Simulation summary

Q: What does PET-OMat-S (machine-learned potential) give for CdMnS$_2$ (space group No. 160) (remark: not the ground state)?
A: The unit cell volume (hexagonal axes) is 289.0 Å³ and the number of formula units Z is 3.

Task: estimate the PBEsol result for WP$_2$ (space group No. 12).
Answer: unit cell volume (Z = 4) 173.0 Å³

Task: estimate the SCAN+rVV10 result for Cs3ScF6 (space group Fm-3m).
Answer: unit cell volume (40 atoms) 869.8 Å³

Q: What does PBEsol give for Cd$_2$TeSe (space group No. 115)?
A: The unit cell volume is 124.8 Å³, the number of formula units Z is 1 and the volume per atom is 31.19 Å³.

Q: What does PBEsol give for AlBiS$_2$ (space group No. 13)?
A: The unit cell volume is 172.4 Å³ and the number of atoms in the cell is 8.

Q: What does PBE give for LiSbO$_3$ (space group No. 148)?
A: The unit cell volume (hexagonal axes) is 355.9 Å³, the number of formula units Z is 6 and the volume per atom is 11.86 Å³.

Q: What does r2SCAN give for NbI$_5$ (space group No. 2)?
A: The unit cell volume is 501.1 Å³, the number of atoms in the cell is 12 and the volume per atom is 41.76 Å³.

Q: What does r2SCAN give for Ba2Rh5As4 (space group Fmmm)?
A: The unit cell volume is 885.3 Å³ and the number of formula units Z is 4.

Task: estimate the LDA result for half-Heusler YNiBi.
Answer: unit cell volume 253.4 Å³, number of formula units Z 4 and volume per atom 21.12 Å³

Task: estimate the MACE-MPA-0 (machine-learned potential) result for L21 NbCo$_2$Al.
Answer: unit cell volume (Z = 4) 207.5 Å³

Task: estimate the PBEsol result for B2 RhY.
Answer: unit cell volume (2 atoms) 38.73 Å³

Task: estimate the r2SCAN+rVV10 result for HfSnO4 (space group Pnc2).
Answer: unit cell volume 143.5 Å³ and number of formula units Z 2

Task: estimate the PBEsol result for LaPtPdIn2 (space group P4/nmm).
Answer: unit cell volume (10 atoms) 220.2 Å³ and volume per atom 22.02 Å³

Task: estimate the HSE06 result for Cs2Fe4Se3S (space group Amm2).
Answer: unit cell volume (20 atoms) 408.8 Å³

Task: estimate the r2SCAN result for Sc3InB4 (space group Pmmm).
Answer: unit cell volume (8 atoms) 103.1 Å³ and volume per atom 12.89 Å³

Q: What does r2SCAN give for SrCu$_2$Au$_3$ (space group No. 191)?
A: The unit cell volume is 114.7 Å³ and the number of atoms in the cell is 6.

Task: estimate the LDA result for alpha-MgH2 (space group P42/mnm).
Answer: unit cell volume (Z = 2) 58.34 Å³

Q: What does r2SCAN give for La$_3$Zn$_2$ (space group No. 139)?
A: The unit cell volume is 286.8 Å³ and the number of formula units Z is 2.

Task: estimate the PET-OMat-S (machine-learned potential) result for TiMo$_2$Ga$_9$ (space group No. 69).
Answer: unit cell volume 745.1 Å³ and number of formula units Z 4

Q: What does r2SCAN+D3(BJ) give for InGa$_3$S$_4$ (space group No. 156)?
A: The unit cell volume is 180.4 Å³ and the number of formula units Z is 1.

Task: estimate the r2SCAN result for Zn$_{23}$In$_2$O$_{26}$ (space group No. 38).
Answer: unit cell volume (102 atoms) 1194 Å³

Task: estimate the r2SCAN result for beta′-AgZn (space group Pm-3m).
Answer: unit cell volume (2 atoms) 31.04 Å³

Task: estimate the rev-vdW-DF2 result for Ge$_2$SSe (space group No. 38).
Answer: unit cell volume 172.8 Å³ and number of formula units Z 2

Q: What does PBEsol give for Ga$_2$In$_6$Sb$_5$PAs$_2$ (space group No. 8)?
A: The unit cell volume is 969.0 Å³, the number of atoms in the cell is 32 and the volume per atom is 30.28 Å³.